* rocksaline MgMoN2, N antisite on the Mo site (N_Mo): r2SCAN with HSE06 band edges free-to-bound emission linewidth at 300 K (hole capture in charge state -2) 0.26 eV
* monoclinic Ca1 Hf1 Na2 O4 in P2/m: r²SCAN electron DOS mass mde 1.3 m₀, 300 K effective density of conduction-band states NC 3.9e+19 cm^-3, splitting between the lowest and second-lowest conduction bands 0.54 eV, hole mass 1.6 m₀, valence band DOS mass 2.6 m₀, NV (300 K) 1.1e+20 cm^-3
* tetragonal Ba2 F6 Mg1 in I4/mmm: OFR2 formation energy from the elements -3.8 eV per atom
* NaAgIn2S4 in I-4, on the lattice of NaAgGa2S4: vdW-DF3-opt2 computed lowest direct bandgap 1.204 eV
* monoclinic B6 F2 O11 Sr3 in P21: r²SCAN elastic constant C11 173 GPa, elastic constant C12 43.7 GPa, elastic constant C13 82.2 GPa, elastic constant C22 218 GPa, elastic constant C23 67.4 GPa, elastic constant C33 97.1 GPa
* cubic Br6 Fr2 Np1 in Fm-3m: r2SCAN+rVV10 V/N 38 A^3/atom
* orthorhombic O4 Se1 Si1 Sm2 in Pbcm: r²SCAN shear elastic modulus 63.0 GPa, Young's modulus 160 GPa, Poisson ratio (ν) 0.27, mass density 6.60 g/cm3, inverse volume compressibility 115 GPa, elastic anisotropy index Aᵁ 0.09; vs lab value: density 6.595 g/cm³ (orthorhombic, calculated from X-ray cell)
* triclinic Br10 Mo3 Se7 Te2 in P-1: r2SCAN+rVV10 E above hull 1 meV per atom, atomisation energy per atom 3.10 eV per atom, mass density 4.61 g/cm3, heat of formation with spin-orbit effects included -0.515 eV per atom
* cubic Nb3 Te1 in Pm-3n, (1 1 1) slab, terminated by 3 Nb over Te: r²SCAN vacuum work function 3.5 eV
* cubic Mo2 Nb1 W1 in Fm-3m, lattice parameters set to NbWCr2 values: optB86b-vdW density of states N(E) averaged over approximately EF ± 0.2 eV 0.485 states/eV per atom
* tetragonal Cd1 F6 Tl2 Zn1 in P4/mmm, under an applied pressure of 8 GPa: GGA-PBEsol minimum optical phonon frequency ω_min at the Γ point (imaginary modes negative) -66.66 1/cm, ⟨ε∞⟩ 3.549, static refractive index n(0) averaged over directions 1.884, birefringence n∥ − n⊥ relative to the optic axis 0.005
* tetragonal Hf1 Pt5 Zn2 in I4/mmm: r²SCAN Pt–Zn nearest-neighbor distance 2.63 angstrom, Hf–Pt nearest-neighbor distance 2.84 angstrom, shortest Pt–Pt distance 2.84 angstrom
* cubic Ga1 Pd1 Pt1 Ti1 in F-43m, lattice parameters set to TiPdNiGa values: HSE12s minimum optical phonon frequency ω_min at the Γ point (imaginary modes negative) 82.52 1/cm
* Na2GeO3 in Cmc21, at 300 K: r²SCAN phonon frequency below which 50% of the heat is carried for a grain size of 100 nm 79 1/cm, phonon frequency below which 90% of the heat is carried for a grain size of 100 nm 214 1/cm
* cubic N4 Y1 Zr3 in Pm-3m: r²SCAN Y–N nearest-neighbor distance 2.33 angstrom, Zr–N nearest-neighbor distance 2.33 angstrom
* Al1.25Co0.75O3 in R-3c, random alloy: r²SCAN mixing energy per atom (ΔE_mix) 22.1 meV per atom, interaction parameter Ω 0.236 eV per shared site, mass density 4.92 g/cm3, volume in excess of the Vegard's law prediction 0.3 %